Simulation summary

| formula | space group | theory | result |
|---|---|---|---|
| cubic ScCu2Zn | #225 | optB88-vdW | volume of the conventional unit cell (Z = 4) 236.6 Å³ |
| orthorhombic TaW2B4 | #71 | r²SCAN | cell volume V 137.2 Å³; number of formula units Z 2; volume per atom 9.800 Å³ |
| Sb2Te2S | R-3m | r2SCAN+rVV10 | volume of the unit cell (hexagonal axes, Z = 3) 451.6 Å³ |
| In3Ga2As4P | Cm | HSE06 | unit-cell volume 511.7 Å³; number of formula units Z 2; volume per atom 25.59 Å³ |
| tetragonal Mg2HgZnS4 | #121 | MACE-MPA-0 (machine-learned potential) | unit cell volume 372.3 Å³; number of formula units Z 2; volume per atom 23.27 Å³ |
| trigonal RbSn2As2 | #164 | r2SCAN+rVV10 | cell volume V (Z = 2) 303.3 Å³ |
| tetragonal Ca2MgAg4Ga3 | #115 | HSEsol | unit cell volume (Z = 1) 208.8 Å³; volume per atom 20.88 Å³ |
| C4H7BrINS2 | Cc | r²SCAN | unit-cell volume (64 atoms) 946.8 Å³; volume per atom 14.79 Å³ |
| orthorhombic La3Cd2Sn2 | #71 | PBEsol | conventional cell volume 413.7 Å³; number of atoms in the cell 14 |
| Fe2AlO4 spinel | - | SevenNet-l3i5 (machine-learned potential) | volume of the unit cell (56 atoms) 588.0 Å³ |
| cubic Zr3Si | #223 | MS-B86bl | unit cell volume 160.5 Å³; number of atoms in the cell 8; volume per atom 20.06 Å³ |
| Ga3Al4NAs6 | R3m | PET-OMAD-S+D3(BJ) (machine-learned potential) | conventional cell volume (hexagonal axes, Z = 3) 853.8 Å³; volume per atom 20.33 Å³ |
| trigonal SiGe | #156 | GFN1-xTB (tight binding) | volume of the unit cell 139.1 Å³; number of atoms in the cell 6 |
| orthorhombic CsRbMgMnF6 | #47 | SevenNet-0+D3(BJ) (machine-learned potential) | unit cell volume 152.9 Å³; number of atoms in the cell 10 |
| tetragonal Sr2MgO2F2 | #139 | r²SCAN | conventional cell volume 192.5 Å³; number of atoms in the cell 14 |
| rhombohedral Pb5C2Ge2Sn | #160 | HSE06 | cell volume V (hexagonal axes) 760.3 Å³; number of formula units Z 3; volume per atom 25.34 Å³ |
| rhombohedral In6P5As | #146 | PBE | unit-cell volume (hexagonal axes, 36 atoms) 969.7 Å³ |
| CaLaAsTe | P3m1 | PBE | conventional cell volume 127.9 Å³; number of formula units Z 1; volume per atom 31.98 Å³ |
| CaTi2O5 | Pmmn | r2SCANh | unit cell volume (16 atoms) 204.2 Å³ |
| orthorhombic AlCr2AsO8 | #44 | r²SCAN | conventional cell volume (Z = 2) 220.3 Å³ |
| tetragonal Li2NaAuO | #123 | vdW-DF3-opt2 | cell volume 72.69 Å³; number of formula units Z 1 |
| cubic YAl3N4 | #215 | r²SCAN | unit cell volume (8 atoms) 97.32 Å³ |
| SnGe | P63mc | PET-MAD-S 1.6 (machine-learned potential) | cell volume V 116.2 Å³; number of atoms in the cell 4 |
| monoclinic MgCd2Ni2O5 | #8 | PBEsol | unit cell volume (20 atoms) 243.1 Å³ |